DFT results

NaHoS2(0001) deposited on RbErO2(0001) by r2SCAN+rVV10 -> work of separation W_sep 1.21 J/m^2, shortest interatomic distance across the interface 2.33 Å, interface dipole Δ 2.13 eV
Sn(100) deposited on Zr(10-11) by r2SCAN+rVV10 -> work of separation W_sep 3.08 J/m^2, shortest interatomic distance across the interface 2.97 Å, junction contact potential 0.252 eV
P4/nmm BiOCl(001) on Fd-3m Si(100) by r2SCAN+rVV10 -> work of separation W_sep 0.253 J/m^2, shortest interatomic distance across the interface 2.74 Å, interface dipole Δ -0.909 eV
Cr(110)/Ta-ended tungsten carbide-structured TaN(10−12) interface by r2SCAN+rVV10 -> work of separation W_sep 3.67 J/m^2, interfacial work of adhesion (bounded above by 2γ of the metal) 3.67 J/m^2, wetting angle 80 degrees, metal–substrate distance 2.15 Å
Ru(0001) deposited on PaN(111) by r2SCAN+rVV10 -> work of separation W_sep 5.10 J/m^2, shortest interatomic distance across the interface 2.51 Å, junction contact potential 1.96 eV
TmOI(001) deposited on YCuS2(101) by r2SCAN+rVV10 -> work of separation W_sep 0.31 J/m^2, shortest interatomic distance across the interface 2.91 Å, interface dipole Δ -0.90 eV
PrOI(001) deposited on BaMg2Bi2(0001) by r2SCAN+rVV10 -> work of separation W_sep 0.26 J/m^2, shortest interatomic distance across the interface 3.17 Å, interface dipole Δ -0.48 eV
R-3m Th3N4(0001) on R-3m MgCN2(01-12) by r2SCAN+rVV10 -> work of separation W_sep 0.88 J/m^2, shortest interatomic distance across the interface 2.21 Å, interface dipole Δ -0.05 eV
TaO2(100) deposited on CuGaO2(11-20) by r2SCAN+rVV10 (remark: this method failed a lab check: work of separation) -> work of separation W_sep 1.65 J/m^2
TaSi2(10-10) deposited on SrTe(100) by r2SCAN+rVV10 (remark: this method failed a lab check: work of separation) -> work of separation W_sep 1.27 J/m^2
P-4m2 Ga2AsP(112) [zincblende (110)] on R-3m RbSmO2(10-14) by r2SCAN+rVV10 -> work of separation W_sep 0.62 J/m^2, shortest interatomic distance across the interface 1.85 Å, interface dipole Δ 2.08 eV
CdTe(110) deposited on RbIO3(11-20) by r2SCAN+rVV10 -> work of separation W_sep 0.48 J/m^2, shortest interatomic distance across the interface 2.42 Å, interface dipole Δ 1.13 eV